formula & symmetry & method & remark & result \\
\hline
rhombohedral SrLaPSe & R3m, No. 160 & vdW-DF2 & - & V/N 31.5 Å³/atom \\
rhombohedral Rb4CsH5 & R-3m, No. 166 & DD-r2SCANH & - & theoretical minimum direct band gap 5.095 eV \\
monoclinic Cu2InGaTe2Se2 & C2, No. 5 & r2SCAN+rVV10 & - & theoretical band gap Eg 0.35 eV \\
orthorhombic Cs2PdTe2 & Pbam, No. 55 & r2SCAN+rVV10 & - & ΔEf -0.84 eV per atom \\
monoclinic Bi2P4O13 & C2/c, No. 15 & r2SCAN meta-GGA & - & hole Fröhlich coupling constant 8.45; average energy of the polar longitudinal-optic modes 50 meV \\
cubic PbS (110) covered by rhombohedral SrZrN2 (10-14) & - & r2SCAN+rVV10 & - & work per unit area to separate the interface into two free surfaces 0.772 J m⁻²; shortest interatomic distance across the interface 2.30 Å; potential step due to the interface dipole -1.14 eV \\
triclinic C2H4CuN8O2 & P-1, No. 2 & r2SCAN+rVV10 & without LO-TO splitting & highest Γ-point phonon frequency 3326 1/cm \\
hexagonal GdScH2Br4 & P-6m2, No. 187 & r2SCAN+rVV10 & - & energy above the convex hull 23 meV per atom; energy of cohesion 4.00 eV per atom; theoretical density 5.19 g/cc \\
YInCO & P63mc & MACE-MPA-0+D3(BJ) (machine-learned potential) & without LO-TO splitting & highest Γ-point phonon frequency 452 1/cm \\
monoclinic RbNbS6 & Cc, No. 9 & r2SCAN+rVV10 & - & mean Bader charge on rubidium atoms 0.84 e; mean Bader charge on niobium atoms 1.90 e; mean Bader charge on sulfur atoms -0.46 e \\
monoclinic La2In3Ge2 & C2/m, No. 12 & r2SCAN meta-GGA & - & ε″ (interband, 0.5 eV) 59; ε″ (interband, 0.75 eV) 51; ε″ (interband, 1 eV) 41; ε″ (interband, 1.25 eV) 34; ε″ (interband, 1.5 eV) 33; ε″ (interband, 2 eV) 22 \\
BeS & P63mc & r2SCAN meta-GGA & signs depend on the cell's orientation & electronic contribution to the electro-optic coefficient r33 -0.54 pm/V; electronic contribution to the electro-optic coefficient r13 0.24 pm/V; electronic contribution to the electro-optic coefficient r51 0.24 pm/V \\